| crystal | space group | theory | result |
|---|---|---|---|
| AlNi | R-3m | DFT (PBEsol) | unit cell volume (hexagonal axes, 6 atoms) 73.22 Å³ |
| HfZrSe4 | P-4m2 | r2SCAN meta-GGA | cell volume 143.7 Å³; number of formula units Z 1 |
| NaN3 | Pnnm | r2SCAN meta-GGA | volume of the conventional unit cell (8 atoms) 110.9 Å³ |
| BBe₉NO₉ | Cm | r2SCAN meta-GGA | conventional cell volume 270.4 Å³; number of formula units Z 2 |